WTeCl₇ (C2/m)
functional: r2SCAN+rVV10
magnetic moment: 0.00 μB/formula unit

Au₂Co₄MnMgN₂ (I4/mmm)
functional: PBEsol
remark: another spin order may be lower
magnetic moment: 7.05 μB/formula unit

NiCr2O7 (P21)
functional: r2SCAN+U
magnetic moment: 0.00 μB/formula unit

Cd3SnSF6 (P1)
functional: r2SCAN
magnetic moment: 0.00 μB/formula unit

stannite ZnAg₂SiSe₄
functional: r2SCAN
magnetic moment: 0.00 μB/formula unit

V₂Cr₃Mg₃S₈ (C2)
functional: r2SCAN
magnetic moment: 0.00 μB/formula unit

BiTiH (P4/nmm)
functional: r2SCAN+D4
remark: the magnetic order is undecided
magnetic moment: 0.13 μB/formula unit

MnLi₂N₂ (P3̄m1)
functional: PW91
remark: other calculations of this phase find no net moment
magnetic moment: 3.0 μB/formula unit

ZnCo₄Nb₃ (R3̄m)
functional: GAM
remark: another spin order may be lower
magnetic moment: 5.05 μB/formula unit

V₂ZrSe₆ (P3̄1m)
functional: MS-PBEl
remark: another spin order may be lower
magnetic moment: 2.23 μB/formula unit

CsAsS2 (C2/m)
functional: r2SCAN+rVV10
magnetic moment: 0.00 μB/formula unit

kagome Sn₂Fe₃
functional: vdW-DF2
magnetic moment: 6.3 μB/formula unit